Calculations on K2P2Pt [Cmcm] with AM05 yield a formation energy per atom of -0.51 eV/atom.

With DFT-r2SCAN, we obtain for Ca2EuO6Ta [Pc] a formation energy per atom of -3.28 eV/atom.

With r2SCAN+rVV10, we obtain for Zr(HPO3)2 [P-3m1] a formation energy per atom of -2.33 eV/atom.

With DFT-r2SCAN, we obtain for Mg2Zn2Se3Te [R3m] a formation energy per atom of -1.07 eV/atom.

With r2SCAN+rVV10, we obtain for Cs3InSb2 [Immm] a formation energy per atom of -0.56 eV/atom.

With r2SCAN+rVV10, we obtain for AlCaNaO6Te [P2_1] a formation energy per atom of -2.38 eV/atom.

With r2SCAN+rVV10, we obtain for AsGaGeSe [P3m1] a formation energy per atom of -0.35 eV/atom.

With r2SCAN+U+rVV10, we obtain for Cl6CuMnTl [C2] a formation energy per atom of -1.04 eV/atom.

Calculations on GaLi2Se4Tl [Ama2] with OFR2 (remark: doubtful: it includes the strain energy of another functional's geometry) yield a formation energy per atom of -0.78 eV/atom.

Calculations on AlAs2Bi5In6 [Cm] with DFT-r2SCAN yield a formation energy per atom of -0.15 eV/atom.

Calculations on a random solid solution of Zr0.75Fe0.25Pt3 [Pm-3m] with DFT-r2SCAN yield a formation energy per atom of -0.91 eV/atom.

Calculations on F3Mo4Nb3S14Sr3 [P-6] with DFT-r2SCAN yield a formation energy per atom of -1.76 eV/atom.

With r2SCAN+rVV10, we obtain for As3Mg4SbSr2 [P-3m1] a formation energy per atom of -1.08 eV/atom.

Calculations on Ag3SiZr [I4mm] with DFT-r2SCAN yield a formation energy per atom of -0.05 eV/atom.

With r2SCAN+U, we obtain for MgNiO6Y2 [P2_1/c] a formation energy per atom of -2.85 eV/atom.

Calculations on TiNi4P2 [P42/mnm] with DFT-r2SCAN yield a formation energy per atom of -0.72 eV/atom.